According to r2SCAN+rVV10, Ca1 N1 Sr1 (R3m) has a heat of formation of -0.81 eV/atom. At the HSE level, ordered Cd$_{0.5}$Hg$_{0.5}$S$_{0.25}$Te$_{0.75}$ (R3m) shows a theoretical highest occupied to lowest unoccupied eigenvalue gap of 0.132 eV. At the r²SCAN level, Al12 La2 Pt7 (P-6) shows a volume-normalized absorption cross section of a small nanosphere in water (400–700 nm) of 16 μm²/μm³ and a volume-normalized absorption cross section of a small nanosphere in water (700–1350 nm) of 5.3 μm²/μm³. At the r²SCAN level, Sc5Se4S (Immm) shows an EFG tensor eigenvalue V$_{zz}$ for S of 1.36 ×10²¹ V/m², an asymmetry parameter of the electric field gradient at S of 0.78, a S NQCC (absolute value) of 2.28 MHz and a highest-frequency S NQR line of 1.25 MHz. According to HSE, MgTaV2O6 (P1) has a theoretical band-gap energy of 1.46 eV. According to PBEsol+DMFT, Fe8 Ni1 Pt3 (P2/m) has a long-time d-shell moment in the paramagnet (maximum over sites) of 2.247 μ_B and a largest instantaneous d-shell magnetic moment of 2.612 μ_B. At the MACE-MPA-0 (machine-learned potential) level, titanium carbide (P-6m2) shows a lowest Γ-point phonon frequency excluding acoustic modes (imaginary reported as negative) of 360.9 cm-1. At the r²SCAN level, B7 Co1 Nb3 (Cmcm) shows an average partial charge on niobium by Bader partitioning of 1.44 e, an average partial charge on cobalt by Bader partitioning of 0.21 e and an average partial charge on boron by Bader partitioning of -0.65 e. At the HSE level, Ba1 Bi1 La1 O6 Sr1 (P-1) shows a theoretical smallest direct gap of 3.87 eV. According to GGA-PBEsol, Ni2 Sc3 Zn1 (P4/mmm) has a volume per atom of 16.1 Å^3/atom. At the r2SCAN+rVV10 and r2SCAN level, 1T-hafnium diselenide (P-3m1) shows a position of the strongest infrared absorption band of 105 cm-1, an intensity of the strongest IR band of 1076 km/mol, a total integrated IR intensity of 1115 km/mol and a highest polar longitudinal optical phonon frequency of 231 cm-1. At the r2SCAN with HSE06 band edges level, a substitutional carbon impurity at the phosphorus site in chalcopyrite magnesium silicon phosphide (remark: further charges may be stable) shows an unpaired electron count at charge 0 of 1 and an unpaired electron count at charge -1 of 0.00. According to r2SCAN0, a substitutional germanium impurity at the arsenic site (site 1 of 2) in Al3 As2 P1 (P6$_{3}$mc) (1-in-16 replacement) has a theoretical max. energy gap near E$_{F}$ of 1.921 eV and a theoretical highest occupied to lowest unoccupied eigenvalue gap of 0.000 eV. At the r²SCAN level, Ag1 Ti2 Zn3 (P4/mmm) shows a largest spin magnetic moment in an atom-centered sphere of 0.78 μ_B. According to LDA, Fe1 Ge1 Pt1 Rh1 (F-43m) (remark: without LO-TO splitting) has a highest Γ-point phonon frequency of 199 cm-1. At the BEEF-vdW, on RPBE's structures level, the (131) face of C49-titanium disilicide (slab: large) shows a H adsorption energy (BEEF-vdW) of -0.15 eV, a N adsorption energy (BEEF-vdW) of -1.02 eV and an E$_{ads}$(H) − E$_{ads}$(N) (BEEF-vdW) of 0.86 eV.